Calculated properties

## CuLa₂ScTe₅ [Cmc2₁]
r²SCAN+rVV10 results
shear modulus: 30.5 GPa
modulus of elasticity: 77.7 GPa
Poisson's ratio: 0.27
ρ: 6.52 g/cc
bulk modulus: 56.9 GPa
elastic anisotropy index Aᵁ: 0.13